P-type carriers in orthorhombic As1 Bi1 Sr3 [Pmmn] was studied in HSE06 with spin–orbit coupling, where its Seebeck coefficient at 600 K and a carrier concentration of 1e+18 cm⁻³ equals 556 μV K⁻¹, its Seebeck coefficient at 600 K and a carrier concentration of 1e+19 cm⁻³ equals 359 μV K⁻¹, its Seebeck coefficient at 600 K and a carrier concentration of 1e+20 cm⁻³ equals 172 μV K⁻¹ and its Seebeck coefficient at 600 K and a carrier concentration of 1e+21 cm⁻³ equals 82 μV K⁻¹.
rhombohedral Al4 Mn1 Rh2 [R-3m] was studied in mBEEF, where its DOS near EF (about ±0.2 eV) equals 0.298 states/eV per atom, its spin polarisation in the vicinity of the Fermi level equals -29.79 % and its maximum site-projected spin moment equals 3.445 μ_B.
The (110) surface of K3BP2 [C2/c] (ending in P over K) was studied in r2SCAN+rVV10, where its outward displacement of the outermost P atoms relative to the slab centre equals -0.24 Å.
tetragonal Ba2 Bi1 O1 Sb1 Sr2 [I4mm] (superlattice with a 1 + 1 repeat) was studied in DSH, where its calculated band-gap energy equals 1.16 eV.
Cd4Be3Si3O12Te [P-43n] was studied in r²SCAN, where its highest polar longitudinal optical phonon frequency equals 1005 1/cm.
Within r2SCAN+rVV10 with HSE06 band edges, a P vacancy defect (Vac_P) in orthorhombic P2 Sr2 Zn1 [Ibam] (remark: further charges may be stable) is found to have a trap level Et − Ev (2+/+) of 0.26 eV and a trap depth Ec − Et (2+/+) of 1.14 eV.
monoclinic Cu3 Ir1 Mg6 Rh2 [C2/m] was studied in PET-OMAD-S (machine-learned potential), where its atomic volume equals 14.7 Å^3/atom.
Within r²SCAN, tetragonal Eu2 H6 Pd1 [I4/mmm] is found to have a μ_Eu of 6.55 μ_B and a μ_Pd of 0.05 μ_B.
Within r²SCAN, monoclinic Mo2 Ni1 P1 [C2/m] is found to have an atomic volume of 13.0 Å^3/atom.
Within GGA-PBEsol, PbCdS2 [I-42d] is found to have a calculated band-gap energy of 1.40 eV.
K2ThSb2O6 [P-3m1] was studied in r2SCAN+rVV10, where its energy above the convex hull equals 85 meV per atom, its atomization energy per atom equals 5.11 eV per atom, its density equals 4.66 g/cm3 and its SOC-corrected formation energy equals -2.303 eV per atom.
hexagonal Ni1 Ru3 [P63/mmc] (start: PBEsol) was studied in G0W0 from PBEsol, where its electron lifetime at 2 eV (G0W0 on PBEsol) equals 3.7 fs, its electron inelastic mean free path at 2 eV (G0W0 on top of PBEsol) equals 1.98 nm, its G0W0/PBEsol hot-hole lifetime at 2 eV equals 5.0 fs, its hole inelastic mean free path at 2 eV (G0W0 on top of PBEsol) equals 1.3 nm and its electron inelastic mean free path at 5 eV (G0W0 on top of PBEsol) equals 1.7 nm.
Within r2SCAN+rVV10, orthorhombic Ba2 Mn1 Se3 [Pnma] is found to have an average self-force constant of Ba of 69 N/m, an average self-force constant of Mn of 99 N/m and an average self-force constant of Se of 81 N/m.
Within r²SCAN, cubic Au1 Cr4 In1 S8 [F-43m] (T/K = 600) is found to have a frequency at 50% cumulative lattice thermal conductivity of 85 1/cm and a frequency at 90% cumulative lattice thermal conductivity of 201 1/cm.
Within r2SCAN+rVV10, tetragonal Cu1 Ge2 Li4 Zn1 [P-4m2] is found to have a photon-energy span of the optically clear window above the lowest-lying plasmon mode of 0.28 eV, a width of the photon-energy range with indefinite permittivity of 0.00 eV, a CIELAB chroma C*ab of 21, a CIELAB L* of 58, an a* (+ red, − green) of -9 and a CIELAB yellow-blue coordinate b* of -19.
SrCoGe3 [I4mm] was studied in a learned potential, quasi-harmonic to first order, on a structure that the potential relaxed and DFT didn't, where its αL (directional avg., 300 K, ML potential) equals 14.1 ppm/K, its average linear CTE (300–1000 K, MLIP) equals 14.6 ppm/K, its MLIP-predicted mode-averaged Gruneisen parameter at T = 300 K equals 1.68, its (∂P/∂T)_V at 300 K from a machine-learned interatomic potential equals 3.51 MPa/K, its lattice thermal expansion coefficient (1/a)(da/dT) at 300 K with an ML potential equals 16.1 ppm/K and its linear thermal expansion coefficient along the b axis at 300 K from a machine-learned potential equals 16.1 ppm/K.
Within r²SCAN, tetragonal Ni3 Pt4 Ti1 [I4/mmm] is found to have an electric field gradient (EFG) Vzz at titanium nuclei of -2.25 ×10²¹ V/m², an asymmetry parameter of the electric field gradient at Ti of 0.00, an abs(CQ) for Ti of 13.4 MHz and a highest nuclear quadrupole resonance frequency of titanium of 2.88 MHz.
tetragonal Br2 Ca3 Cl1 P1 [P4/mmm] was studied in r²SCAN, where its incompressibility equals 41 GPa.
Within r²SCAN, trigonal Ag1 Ga1 Mo2 O8 [P-3m1] (remark: has imaginary modes) is found to have a frequency of the most unstable phonon mode of -64 1/cm and a high-frequency edge of the phonon DOS of 999 1/cm.
Within r2SCAN+rVV10, orthorhombic ordered Sr0.5Ca0.5Te0.5Se0.5 [Pmmn] is found to have a density of 4.46 g/cm3, a signed distance to the hull of all other phases (positive above) of 41 meV per atom and an atomization energy per atom of 4.49 eV per atom.
Within r²SCAN, trigonal Cd1 Mg2 O3 [P-3m1] is found to have an ε(0) of 13.0.
Within phonons alone in PBEsol, at 300 K, orthorhombic P1 Pd3 [Pnma] is found to have an electron mean free path at 300 K of 5.1 nm.
P on S's site in NaS2 [I-42d] (site 16e at 0.12 0.65 0.65) was studied in r2SCAN with HSE06 band edges, where its emission bandwidth at 300 K for electron capture by a center of charge 0 equals 0.41 eV.
cubic Ag1 Au1 Cd2 [Fm-3m] was studied in r²SCAN, where its average QTAIM atomic volume of Ag equals 18.4 Å3, its average QTAIM atomic volume of Au equals 22.5 Å3 and its average QTAIM atomic volume of Cd equals 17.0 Å3.
Within r²SCAN, tetragonal Au1 Nb1 Rh1 Zn1 [P4mm] is found to have a ħω_p (intraband, unscreened) of 5.26 eV, a minimum Drude plasma frequency over polarization directions of 4.64 eV, an energy of the lowest-lying plasmon of 11.83 eV, a plasmonic figure of merit −ε′/ε″ at 633 nm of 0.27, a solar absorptance of an opaque sample of 36 % and a T_vis of a 10 nm film of 22 %.
Within r²SCAN, Na3AlF6 [P21/c] is found to have an elastic constant C11 of 97.3 GPa, an elastic constant C12 of 43.4 GPa, an elastic constant C13 of 31.1 GPa, an elastic constant C22 of 112 GPa, an elastic constant C23 of 32.6 GPa and an elastic constant C33 of 103 GPa.
monoclinic TaSe3 (tantalum triselenide) [P21/m] was studied in r2SCAN with spin–orbit coupling (remark: The undoped crystal's own electrons and holes change the coefficient by 10 μV/K or more up to 10²⁰ per cm³ at 300 K, up to 10²¹ at 600 K and up to 10²¹ at 900 K, and the second set's often at heavier doping and lower temperature too. Those values hang on the overlap, and on giving electrons and holes the same relaxation time. r2SCAN can close a real gap. HSE06 gives these bands no gap), where its σ/τ (undoped, best-conducting axis, 300 K) equals 25 ×10¹⁸ per Ω m s, its σ/τ (undoped, best-conducting axis, 600 K) equals 30 ×10¹⁸ per Ω m s, its σ/τ (undoped, best-conducting axis, 900 K) equals 35 ×10¹⁸ per Ω m s, its undoped σ/τ along the second-best conducting axis at 300 K equals 7.6 ×10¹⁸ per Ω m s, its undoped σ/τ along the second-best conducting axis at 600 K equals 11 ×10¹⁸ per Ω m s and its undoped σ/τ along the second-best conducting axis at 900 K equals 13 ×10¹⁸ per Ω m s.
Within r2SCAN+rVV10, amorphous Al0.55Y0.4Zr0.05O1.525 (remark: a learned potential made the glass; this method failed its lab check; its conductivities tend to be low) is found to have a thermal conductivity at 100 K from Allen-Feldman theory of 0.464 W/m-K, a thermal conductivity at 150 K from Allen-Feldman theory of 0.673 W/m-K, a thermal conductivity at 200 K from Allen-Feldman theory of 0.825 W/m-K, a thermal conductivity at 250 K from Allen-Feldman theory of 0.934 W/m-K, a thermal conductivity at 400 K from Allen-Feldman theory of 1.11 W/m-K and a thermal conductivity at 500 K from Allen-Feldman theory of 1.17 W/m-K.
amorphous In0.2Ge0.06Sb0.21Se0.53 was studied in r2SCAN+rVV10 (remark: a learned potential made the glass; this method failed its lab check; its conductivities tend to be low), where its thermal conductivity at 100 K from Allen-Feldman theory equals 0.181 W/m-K, its thermal conductivity at 150 K from Allen-Feldman theory equals 0.195 W/m-K, its thermal conductivity at 200 K from Allen-Feldman theory equals 0.201 W/m-K, its thermal conductivity at 250 K from Allen-Feldman theory equals 0.204 W/m-K, its thermal conductivity at 400 K from Allen-Feldman theory equals 0.207 W/m-K and its thermal conductivity at 500 K from Allen-Feldman theory equals 0.208 W/m-K.
hexagonal Al2(SeO3)3·6H2O [P-62c] was studied in r2SCAN+rVV10, where its ΔHf equals -1.38 eV per atom.
Within r²SCAN, Ti3O [Cmmm] is found to have an Im ε_inter at ħω = 0.5 eV of 49, an Im ε_inter at ħω = 0.75 eV of 36, an Im ε_inter at ħω = 1 eV of 27, an Im ε_inter at ħω = 1.25 eV of 27, an Im ε_inter at ħω = 1.5 eV of 31 and an Im ε_inter at ħω = 2 eV of 24.
monoclinic P1 Si2 Te3 Th6 [C2/m] was studied in r2SCAN+rVV10, where its atomic volume equals 29.1 Å^3/atom.